Calculated properties

Mo3Ta3C (P4/nmm, No. 129) was studied in r2SCAN, where its unit-cell volume equals 213.2 Å³, its number of formula units Z equals 2 and its volume per atom equals 15.23 Å³.

Within r2SCAN, CoMgSb (R-3m, No. 166) is found to have a unit-cell volume (hexagonal axes) of 324.2 Å³, a number of formula units Z of 6 and a volume per atom of 18.01 Å³.

Within r2SCAN+U, TaCoPb2O6 (Imm2, No. 44) is found to have a unit-cell volume of 257.6 Å³ and a number of formula units Z of 2.

Within PBEsol, CaHPO4 (C2, No. 5) is found to have a unit-cell volume of 302.4 Å³, a number of atoms in the cell of 28 and a volume per atom of 10.80 Å³.

Within r2SCAN+D3(BJ), BiSF (P3m1, No. 156) is found to have a unit-cell volume of 60.31 Å³ and a number of atoms in the cell of 3.

pyrite-type OsTe2 was studied in optB86b-vdW, where its unit-cell volume equals 268.0 Å³, its number of atoms in the cell equals 12 and its volume per atom equals 22.33 Å³.

Within r2SCAN, face-centered tetragonal In is found to have a unit-cell volume of 52.33 Å³ and a number of atoms in the cell of 2.

Within HSE06, Pt2NbMn (P4/mmm, No. 123) is found to have a unit-cell volume (Z = 1) of 62.12 Å³.

AuNaO (Cmme, No. 67) was studied in PBE, where its unit-cell volume equals 236.2 Å³, its number of formula units Z equals 4 and its volume per atom equals 19.69 Å³.

Within MACE-MPA-0 (machine-learned potential), inverse perovskite BaLiH3 is found to have a unit-cell volume (5 atoms) of 63.71 Å³.

Within r2SCAN, Zn2CaRb2Si2H10 (P-1, No. 2) is found to have a unit-cell volume of 292.4 Å³ and a number of atoms in the cell of 17.

Within EAM (force field), Al4Au4TiZr3 (C2/m, No. 12) (remark: doubtful: it relaxed to a cell whose proportions differ from the given one's by over 8%) is found to have a unit-cell volume of 464.4 Å³ and a number of atoms in the cell of 24.

Al9Gd6SiO23N (C2, No. 5) was studied in r2SCAN, where its unit-cell volume (Z = 4) equals 1770 Å³.

Within PET-MAD-S 1.6+D3(BJ) (machine-learned potential), CClN (P4/nmm, No. 129) is found to have a unit-cell volume (Z = 2) of 124.4 Å³ and a volume per atom of 20.74 Å³.

Within r2SCAN+rVV10, RuTeS (Pca21, No. 29) is found to have a unit-cell volume of 220.3 Å³, a number of atoms in the cell of 12 and a volume per atom of 18.36 Å³.

Within SevenNet-0 (machine-learned potential), Mo2WTaN4 (P-3m1, No. 164) is found to have a unit-cell volume (8 atoms) of 83.92 Å³ and a volume per atom of 10.49 Å³.